Computed values

- MgHfCoRh in P4mm, no. 99: DFT (r2SCAN) (remark: metallic, and in good metals electrons carry most of the heat) ratio of bulk modulus to shear modulus 1.76, longitudinal elastic wave velocity (v$_l$) 4.72 km/s, shear sound velocity 2.68 km/s, average speed of sound 2.98 km/s, Debye temperature (Θ$_D$) 356 K, minimal lattice thermal conductivity (k$_{min}$) 0.90 W/(m K)
- Mg$_4$PtAu$_2$ in R$\bar{3}$m, no. 166: DFT (r2SCAN) bare Drude plasma energy 5.48 eV, smallest principal Drude plasma energy ħω_p 4.57 eV, lowest bulk plasmon energy 9.14 eV, plasmonic quality factor −ε$_1$/ε$_2$ at 633 nm 0.58, opaque-surface solar absorptance α$_{sol}$ 31 %, fraction of daylight transmitted by a 10-nm-thick film 22 %
- TaW$_5$As$_6$ in Amm2, no. 38: PET-OMAD-S (machine-learned potential) bulk elastic modulus 202 GPa
- La$_3$LuSc$_2$O$_9$ in P3m1, no. 156, biaxially strained by -3% in the (0001) plane, cell otherwise fixed: DFT-PBEsol calculated direct gap E$_g$,dir 2.658 eV